Computed values

r²SCAN gives orthorhombic CoPd (Cmmm) a N(E$_{F}$) of 0.93 per eV per atom.